Computed values

- CaCrO6Si2 (C2/c, monoclinic): r²SCAN+U mean local plus induced spin moment per Cr atom 4 μ_B
- MnPd (Pm-3m): PBEsol formation enthalpy -0.2 eV atom⁻¹
- Ag2RuSc2 (I4/mmm, tetragonal): r2SCAN C11 189 GPa, C12 81.4 GPa, C13 90.3 GPa, C33 133 GPa, C44 53.5 GPa, C66 54.9 GPa
- H4Li2Mg (Pbam, orthorhombic): r²SCAN+rVV10 (remark: the crystal is unstable) H2 release energy 0.68 eV per molecule
- GeO (Pca21, orthorhombic), substitutional Ni impurity at the Ge site: r²SCAN+rVV10 with HSE06 band edges (0/-) CTL above the VBM 1.21 eV, (0/-) CTL below the CBM 1.50 eV, (-/2-) CTL above the VBM 1.38 eV, (-/2-) CTL below the CBM 1.33 eV
- CLiMnNaO7P (P21, monoclinic): r²SCAN+U electron occupation of the 3d subshell per manganese atom 4.9, manganese 3d band centre (filled states only, valence band top at zero) -3.73 eV, electron occupation of the 2p subshell per carbon atom 1.4, carbon 2p band centre (filled states only, valence band top at zero) -6.36 eV, electron occupation of the 3p subshell per phosphorus atom 1.0, phosphorus 3p band centre (filled states only, valence band top at zero) -5.94 eV
- GaNOZn (Pca21, orthorhombic), substitutional C impurity at the N site: HSE06 (+/0) CTL above the VBM 0.48 eV, (+/0) CTL below the CBM 2.20 eV, (0/-) CTL above the VBM 1.36 eV, (0/-) CTL below the CBM 1.32 eV
- Al2BaTe4 (P4/nbm, tetragonal): r²SCAN+rVV10 calculated smallest direct gap including spin–orbit coupling (SOC) 1.69 eV
- K2NiF4-type AlCaNdO4 (I4mm, tetragonal), (100)-oriented surface: r2SCAN γ_surf 1.5 J/m2
- Ba2Mg2Pd (C2/c, monoclinic): r2SCAN worst-axis resistivity scaling figure of merit ρ_0 × λ 37.1 ×10⁻¹⁶ Ω m²
- face-centered cubic Pr: r2SCAN interband part of Im ε(ω) at a photon energy of 0.5 eV 38, interband part of Im ε(ω) at a photon energy of 0.75 eV 51, interband part of Im ε(ω) at a photon energy of 1 eV 53, interband part of Im ε(ω) at a photon energy of 1.25 eV 44, interband part of Im ε(ω) at a photon energy of 1.5 eV 27, interband part of Im ε(ω) at a photon energy of 2 eV 16
- AlCa8Mg2 (Imm2, orthorhombic): r2SCAN average Bader charge of Ca 1.12 e, average Bader charge of Mg -2.93 e, average Bader charge of Al -3.13 e